DFT-r2SCAN predicts that Ta3N5 (space group Cmcm) has a K/μ of 2.39, a P-wave velocity V_P of 6.38 km s⁻¹, a sound velocity v_T (shear mode) of 3.31 km s⁻¹, a mean acoustic wave velocity of 3.70 km s⁻¹, a characteristic Debye temperature Θ of 471 K and a minimum lattice thermal conductivity of 1.3 W/m-K.

TPSS predicts that a neutral Zn vacancy in B2 TiZn (space group Pm-3m) (32-atom cell, Zn-rich) (remark: doubtful: it includes the strain energy of another functional's geometry) has a defect formation enthalpy ΔH_f of 2.07 eV.

r²SCAN+rVV10 predicts that Rh(111) on KTaO3(110) (cubic perovskite structure) has an interfacial distance of 1.65 Å.

DFT-r2SCAN predicts that Ca2MgNpN4 (space group I4/mmm) has an upper limit of the phonon spectrum of 722 cm-1, a maximum longitudinal phonon frequency at the Gamma point of 722 cm-1, an average phonon frequency of 323 cm-1, a θ_D (from mean phonon frequency) of 620 K, a maximum phonon gap width Δω_max of 0 cm-1 and a zero-point energy of 60.1 meV per atom.

DFT-r2SCAN gives Ag2 Au1 Y3 (space group P4/mmm, tetragonal) a theoretical E_g^SOC of 0.00 eV.

DFT-r2SCAN predicts that C1 Sb2 Sc6 (space group Fm-3m, cubic) has a heat of formation of -0.72 eV/atom.

r²SCAN+rVV10 gives Cd1 F4 In2 (space group I4/mmm, tetragonal) a monolayer thickness between outermost atomic centers of 5.60 Å, a strain ε of the layer when freed from the bulk of -0.6 %, a center-to-center distance between adjacent layers in the bulk of 7.68 Å and a closest atomic contact between neighboring layers of 3.47 Å.

BLYP predicts that wurtzite ZnO (space group P6_3mc, hexagonal) has an a-axis length of 3.312 Å and a lattice parameter c of 5.358 Å. Measurements on it find a = 3.25 Å (wurtzite, bulk).

DFT-HSE06 predicts that Mo4ZnAlC2 (space group P-6m2) has a N(E) within ~0.2 eV of E_F of 0.337 states/eV per atom.

DFT-r2SCAN predicts that Ag1 Cu8 Sc3 (space group P3m1, trigonal) has an unscreened intraband plasma energy of 3.32 eV, a minimum unscreened plasma energy over polarizations of 2.69 eV, a lowest plasmon energy of 11.04 eV, a localised surface plasmon Q factor (−ε_1/ε_2) for 633 nm light of 0.35, a solar absorptance α_s (opaque) of 36 % and a visible transmittance T_vis at a film thickness of 10 nm of 31 %.

DFT-r2SCAN gives As2 Cu1 Na5 (space group R-3m, rhombohedral) a direction-averaged hole mass m_h (harmonic mean) of 0.596 m_0.

r²SCAN+rVV10 predicts that 2H-PbI2 has an average phonon frequency of the Pb atoms of 58 cm-1 and an average phonon frequency of the I atoms of 69 cm-1.

DFT-PBEsol gives Mg2 Rh4 Si3 Sn1 Y2 (space group C2/m, monoclinic) (P-1 order with 46% unlike pairs) a N(E) within ~0.4 eV of E_F of 0.457 states/eV per atom and an energy difference ΔE with respect to the Cm ordered configuration of -7.307 meV per atom.

DFT-r2SCAN gives Rh7 Si4 Y3 (space group C2/m, monoclinic) an Y 4d projected DOS at the Fermi level (states/eV per Y atom) of 0.38, a Rh 4d projected DOS at the Fermi level (states/eV per Rh atom) of 0.33 and a Si 3p projected DOS at the Fermi level (states/eV per Si atom) of 0.25.

r²SCAN+rVV10 gives Cu1 La1 S1 Sr1 Te2 (space group Cmcm, orthorhombic) a heat of formation of -1.61 eV/atom.

DFT-r2SCAN gives Hf3V3N (space group Fd-3m) a magnetization of 0.010 T and a P(E_F) of -28 %.

vdW-DF2 predicts that Au4 La1 Pd1 (space group F-43m, cubic) has a N(E) within ~0.2 eV of E_F of 0.573 states/eV per atom.

DFT-r2SCAN predicts that Ca2 Pd1 Si2 (space group C2/m, monoclinic) has an elastic modulus c11 of 117 GPa, an elastic modulus c12 of 55.1 GPa, an elastic modulus c13 of 51.7 GPa, an elastic modulus c22 of 133 GPa, an elastic modulus c23 of 41.6 GPa and an elastic modulus c33 of 122 GPa.

HSE06+BSE predicts that Ac1 Hg1 I1 O6 (space group P312, trigonal) (+3% biaxial strain in the (10-10) plane) has a binding energy E_b of the lowest-energy direct exciton of 0.608 eV.

PET-MAD-S 1.6 (machine-learned potential) predicts that Cl6 Cs2 K1 Rh1 (space group Fm-3m, cubic) has a lowest optical phonon frequency at Γ (imaginary shown as negative) of 36.09 cm-1.

DFT-r2SCAN predicts that Ba5Os3O15Cl (space group P63cm) (at 300 K) has a median heat-carrier MFP of 14 nm, a median velocity of the phonons responsible for heat conduction of 1.8 km s⁻¹ and a median lifetime of heat-carrying phonons of 7.7 ps.

r²SCAN+rVV10 predicts that the cubic CuI(110)/cubic Y2O3(110) interface has an interfacial work of separation of 0.545 J m-2, a minimum atom–atom distance between film and substrate of 1.84 Å and an interface dipole potential step ΔV of 1.21 eV.

DFT-r2SCAN predicts that Cu32 O1 Te24 (space group Cm, monoclinic) has a mass density of 7.30 g/cm³, a signed distance to the hull of all other phases (positive above) of 51 meV per atom, an atomization energy per atom of 3.25 eV/atom and a density of states at the Fermi energy of 0.44 per eV per atom.

HSE06 + spin-orbit coupling gives hole transport in Ba2 Si1 (space group Pnma, orthorhombic) a peak τ-scaled power factor σS²/τ at 300 K under the constraint abs(S) ≥ 100 μV K⁻¹ of 3.8 ×10¹⁰ W/(m K² s).

DFT-r2SCAN predicts that Fe14 Ir1 Rh1 (space group P4/mmm, tetragonal) has a mass density of 9.18 g/cm³.

DFT-PBEsol predicts that Sr2FeMoO6 (space group P4/mmm) (P4/mmm order with 67% unlike pairs) has a magnetization M of 0.33 Bohr magnetons per atom. When Sr2FeMoO6 (perovskite, Fe/Mo ordered) is measured, the saturation moment per atom is 0.4 μB (approximate, low temperature, extrapolated to full Fe/Mo order, neutron powder diffraction).

DFT-r2SCAN gives Au2 La5 Pt1 (space group Pbam, orthorhombic) a (ρλ)_max (worst transport axis) of 32.2 ×10⁻¹⁶ Ω m².

DFT-r2SCAN gives Mn1 Rh1 Si1 Ti1 (space group F-43m, cubic) a position of the strongest infrared absorption band of 272 cm-1, an IR intensity of the most intense mode of 3089 km/mol, a sum of IR intensities of 6237 km/mol and a max. polar LO freq. of 399 cm-1.

r²SCAN+rVV10 predicts that Ac1 Br1 I2 (space group Cmcm, orthorhombic) has a density of states effective mass of holes of 1.4 m_0, a VB effective density of states at 300 K of 4.3e+19 cm^-3 and an energy offset between the first and second valence bands of 0.09 eV.

DFT-r2SCAN predicts that Ca1 Ge1 Ir1 (space group Pnma, orthorhombic) has a color coordinate L* of 73, a CIELAB a* of 0.00, a yellowness (b*) of 8 and a CIELAB chroma of 8.

PBEsol+SOC gives Ge2 Ni2 U1 (space group I4/mmm, tetragonal) a N(E) within ~0.4 eV of E_F of 1.502 states/eV per atom, a highest spin magnetic moment among all atomic sites of 1.484 Bohr magnetons and a largest absolute orbital contribution to an atom's magnetic moment of 2.358 Bohr magnetons.

SOGGA predicts that Ca1 Sr2 Te3 (space group P-3m1, trigonal) has an incompressibility of 38 GPa.